compound; symmetry; functional; result
stibivanite (VSb2O5); C2/c; r2SCAN+U; "second-order elastic constant C44 26.8 GPa; second-order elastic constant C55 32.8 GPa; second-order elastic constant C66 9.8 GPa; second-order elastic constant C15 12.6 GPa; second-order elastic constant C25 1.3 GPa; second-order elastic constant C35 21.1 GPa"
LiEu3O4; Pnma; r2SCAN; "second-order elastic constant C11 189 GPa; second-order elastic constant C12 64.0 GPa; second-order elastic constant C13 64.0 GPa; second-order elastic constant C22 198 GPa; second-order elastic constant C23 44.6 GPa; second-order elastic constant C33 167 GPa"